DFT results

Cu5Sn [C2] by r2SCAN meta-GGA → interband ε2 at 0.5 eV 122, interband ε2 at 0.75 eV 58, interband ε2 at 1 eV 38, interband ε2 at 1.25 eV 28, interband ε2 at 1.5 eV 13, interband ε2 at 2 eV 7.8
La3ZnAlS7 [P63], Cr on Zn's site by r2SCAN with HSE06 band edges (remark: further charges may be stable) → emission FWHM at 300 K for hole capture in charge state -1 0.47 eV
CdP2 [I4122], substitutional As on the P site, in the growth that favours it most by r2SCAN with HSE06 band edges → midgap formation energy 0.11 eV
YAP (AlYO3) by revPBE+D3 → E_f -3.34 eV atom⁻¹ [lab value: formation enthalpy = -1813.4 kJ/mol (perovskite, 298 K)]